DFT results

Compound; Space group; System; Functional; Remark; Result
NdFe3(BO3)4; No. 155; (11-23) facet, terminated by O over a half-occupied layer of O, Nd, a half-occupied layer of B, a half-occupied layer of O, O, BO, a half-occupied layer of Fe and O, from the bulk band edges; HSE06; 4f levels left out; surface electron affinity 3.88 eV
Au2InSn2; No. 11; -; r2SCAN; -; "CIELAB lightness L* 91; CIELAB a* -1; CIELAB yellow-blue coordinate b* 1; C* value in CIELAB color space 2"
MgMnF4; No. 14; -; r2SCAN+U; -; "shortest Mg–F bond length 1.98 Å; shortest Mn–F bond length 2.08 Å"
Hg2CdZnSe4; No. 111; -; HSE06; -; calculated direct gap Eg^dir 0.79 eV
Fe2Ni2Cu; No. 12; -; r2SCAN; -; "unscreened plasma frequency 6.32 eV; square root of the mean-square Fermi velocity 5.46 ×10⁵ m/s; resistivity–mean free path product (ρλ) 9.06 ×10⁻¹⁶ Ω m²; smallest principal plasma frequency 6.26 eV; Drude plasma energy (maximum over directions) 6.40 eV; best-axis ρλ 8.79 ×10⁻¹⁶ Ω m²"
K2PdCl3Br; No. 38; -; r2SCAN; -; maximum zone-centre vibrational frequency of the computational cell 320.7 cm^-1
Zr4CoPd; P4/mcc; -; EAM (force field); without LO-TO splitting; highest Γ-point phonon frequency 253 cm^-1
YAu; -; (100)-oriented slab, ca. 11 Å thick, outermost gold exchanged for cobalt; r2SCAN; doubtful; vacuum work function 3.10 eV
rhombohedral GaF3 (10-14) on top of cubic SrTiO3 (110); -; -; r2SCAN+rVV10 with HSE06 band edges; -; "valence band offset Ev(GaF3) − Ev(SrTiO3) -3.41 eV; conduction band offset Ec(GaF3) − Ec(SrTiO3) 1.01 eV"
SnGe2SeTe2; No. 156; -; PBEsol+SOC; -; calculated smallest direct gap 0.451 eV
Ba4TiN4; No. 2; Fe substituting for Ti (FeTi); r2SCAN with HSE06 band edges; further charges may be stable; "no. of unpaired e⁻ (charge +2) 2; no. of unpaired e⁻ (charge +1) 3; no. of unpaired e⁻ (charge 0) 4; no. of unpaired e⁻ (charge -1) 5"
LaNbF7; No. 2; -; r2SCAN+rVV10; -; "mass density 5.17 g/cm^3; energy relative to the most stable decomposition products 15 meV atom⁻¹; cohesive energy per atom 5.74 eV/atom"
Y2H4S; No. 166; -; r2SCAN; -; me* 0.55 m₀
SrSc4Pt5; P4/mmm; -; r2SCAN; -; "imaginary part of the interband dielectric function at 0.5 eV 35; imaginary part of the interband dielectric function at 0.75 eV 29; imaginary part of the interband dielectric function at 1 eV 39; imaginary part of the interband dielectric function at 1.25 eV 26; imaginary part of the interband dielectric function at 1.5 eV 21; imaginary part of the interband dielectric function at 2 eV 7.8"
PdIn2Sn2; No. 141; -; r2SCAN; -; "reflectance at a wavelength of 450 nm 75 %; reflectance at a wavelength of 550 nm 77 %; reflectance at a wavelength of 633 nm 74 %; reflectance at a wavelength of 650 nm 74 %"
K4AmF10; No. 12; -; HSE06; -; calculated energy band gap 2.53 eV
Ba2Mg3InGe4; No. 115; -; r2SCAN; -; "N_5d(EF) of Ba in states/(eV·Ba atom) 0.11; N_5s(EF) of In in states/(eV·In atom) 0.13; N_5p(EF) of In in states/(eV·In atom) 0.084; N_4s(EF) of Ge in states/(eV·Ge atom) 0.026; N_4p(EF) of Ge in states/(eV·Ge atom) 0.19"
ZnGa2SnN4; No. 82; -; r2SCAN; -; ΔEf -0.36 eV/atom
Ca2N2F; No. 15; -; r2SCAN + spin-orbit coupling; The undoped crystal's own electrons and holes change the coefficient by 10 μV/K or more up to 10²¹ per cm³ at 300 K, up to 10²¹ at 600 K and up to 10²¹ at 900 K, and the second set's often at heavier doping and lower temperature too. Those values, of which some even have their sign reversed, hang on the overlap, and on giving electrons and holes the same relaxation time. r2SCAN can close a real gap. HSE06 gives these bands no gap; "undoped σ/τ along the least conducting axis at 300 K 1.9 ×10¹⁸ per Ω m s; undoped σ/τ along the least conducting axis at 600 K 1.9 ×10¹⁸ per Ω m s; undoped σ/τ along the least conducting axis at 900 K 2.1 ×10¹⁸ per Ω m s"
LiCuPaS3; No. 11; -; r2SCAN; -; ΔEf -1.41 eV/atom
LiSn(NH2)3; No. 14; -; r2SCAN; -; electronic band gap at the r2SCAN level without SOC 3.17 eV
Nb4Co4Si7; No. 139; -; r2SCAN; -; ΔEf -0.64 eV/atom
Er3Si5/Si (111); -; -; r2SCAN with HSE06 band edges; 4f levels left out; "ΦBn 0.164 eV; ΦBp 0.955 eV"
CdGaAlS4; I-4; -; r2SCAN; -; "hole effective mass in the ab plane 2.6 m₀; hole effective mass along c 1.9 m₀"